Simulation summary

formula & space group & functional & result \\
\hline
FeGa$_2$S$_4$ & I-42m, no. 121 & r²SCAN & mean Fe Bader volume 13.2 Å^3; mean Ga Bader volume 12.5 Å^3; mean S Bader volume 27.2 Å^3 \\
SrCaRhCu & Amm2 & r²SCAN & mean Sr Bader volume 21.2 Å^3; mean Ca Bader volume 16.1 Å^3; mean Rh Bader volume 34.7 Å^3; mean Cu Bader volume 27.0 Å^3 \\
LaBiO$_2$Cl$_2$ & P4mm, no. 99 & r²SCAN & mean La Bader volume 18.4 Å^3; mean Bi Bader volume 19.0 Å^3; mean O Bader volume 12.5 Å^3; mean Cl Bader volume 26.5 Å^3 \\
MgRh$_2$Ge & P4/mmm, no. 123 & r²SCAN & mean Mg Bader volume 4.8 Å^3; mean Rh Bader volume 18.5 Å^3; mean Ge Bader volume 13.8 Å^3 \\
Tl3FeO6 & Cmc21 & r²SCAN & mean Tl Bader volume 16.1 Å^3; mean Fe Bader volume 9.7 Å^3; mean O Bader volume 13.1 Å^3 \\
Zr$_3$CrMn$_8$ & P1, no. 1 & r²SCAN & mean Zr Bader volume 16.0 Å^3; mean Cr Bader volume 15.8 Å^3; mean Mn Bader volume 16.3 Å^3 \\
YFe$_4$Si$_6$ & I-42m, no. 121 & r²SCAN & mean Y Bader volume 13.7 Å^3; mean Fe Bader volume 12.6 Å^3; mean Si Bader volume 14.5 Å^3 \\
YGa$_2$ & I4$_1$/amd, no. 141 & r²SCAN & mean Y Bader volume 17.0 Å^3; mean Ga Bader volume 22.8 Å^3 \\
IrZnGe & P4/nmm, no. 129 & r²SCAN & mean Ir Bader volume 18.4 Å^3; mean Zn Bader volume 13.0 Å^3; mean Ge Bader volume 16.2 Å^3 \\
Cu$_3$Te$_2$ & P-42$_1$m, no. 113 & r²SCAN & mean Cu Bader volume 14.3 Å^3; mean Te Bader volume 29.6 Å^3 \\
CuC8H16S4Br & I4 & r2SCAN+rVV10 & mean Cu Bader volume 13.8 Å^3; mean C Bader volume 8.7 Å^3; mean H Bader volume 5.9 Å^3; mean S Bader volume 21.8 Å^3; mean Br Bader volume 38.2 Å^3 \\
BaCoF$_4$ & Cc, no. 9 & r2SCAN+U & mean Ba Bader volume 23.5 Å^3; mean Co Bader volume 9.1 Å^3; mean F Bader volume 14.3 Å^3 \\
In(SeO$_3$)(OH) & P-1, no. 2 & r²SCAN & mean In Bader volume 11.7 Å^3; mean H Bader volume 2.0 Å^3; mean Se Bader volume 17.5 Å^3; mean O Bader volume 15.0 Å^3 \\
YNi$_2$Al & Pmmn, no. 59 & r²SCAN & mean Y Bader volume 15.8 Å^3; mean Ni Bader volume 20.5 Å^3; mean Al Bader volume 9.9 Å^3 \\
C$_{20}$H$_{12}$ClO$_2$PS & P-1, no. 2 & r2SCAN+rVV10 & mean C Bader volume 10.6 Å^3; mean H Bader volume 6.8 Å^3; mean P Bader volume 16.1 Å^3; mean O Bader volume 14.4 Å^3; mean S Bader volume 21.5 Å^3; mean Cl Bader volume 31.2 Å^3 \\
HfTa$_3$C$_4$ & Pm-3m, no. 221 & r²SCAN & mean Hf Bader volume 10.3 Å^3; mean Ta Bader volume 10.9 Å^3; mean C Bader volume 12.0 Å^3 \\
F12 K2 Rb1 Rh3 & #166 & r²SCAN & mean Rb Bader volume 22.8 Å^3; mean K Bader volume 22.8 Å^3; mean Rh Bader volume 12.1 Å^3; mean F Bader volume 14.9 Å^3 \\
SrLaAuTe$_2$Se & Cmcm, no. 63 & r2SCAN+rVV10 & mean Sr Bader volume 20.3 Å^3; mean La Bader volume 22.0 Å^3; mean Au Bader volume 25.9 Å^3; mean Te Bader volume 40.5 Å^3; mean Se Bader volume 30.3 Å^3 \\
La4Ni3Ge12 & Pmm2 & r²SCAN & mean La Bader volume 21.6 Å^3; mean Ni Bader volume 14.3 Å^3; mean Ge Bader volume 21.3 Å^3 \\
C$_{24}$H$_{14}$N$_2$ & P2$_1$, no. 4 & r2SCAN+rVV10 & mean C Bader volume 11.5 Å^3; mean H Bader volume 6.3 Å^3; mean N Bader volume 15.2 Å^3 \\
K$_2$MgI$_4$ & P2$_1$/m, no. 11 & r2SCAN+rVV10 & mean K Bader volume 23.5 Å^3; mean Mg Bader volume 7.0 Å^3; mean I Bader volume 59.0 Å^3 \\
Sr$_3$Mg$_4$Ga$_4$ & Immm, no. 71 & r²SCAN & mean Sr Bader volume 21.3 Å^3; mean Mg Bader volume 10.1 Å^3; mean Ga Bader volume 44.8 Å^3 \\
KZnSbS3 & P21/m & r2SCAN+rVV10 & mean K Bader volume 20.8 Å^3; mean Zn Bader volume 13.1 Å^3; mean Sb Bader volume 22.7 Å^3; mean S Bader volume 30.5 Å^3 \\
LaPtP & I4$_1$md, no. 109 & r²SCAN & mean La Bader volume 20.5 Å^3; mean Pt Bader volume 23.4 Å^3; mean P Bader volume 19.8 Å^3 \\